[DFT-r2SCAN] cubic ScTaReIr [F-43m]: conventional cell volume (Z = 4) = 260.2 Å³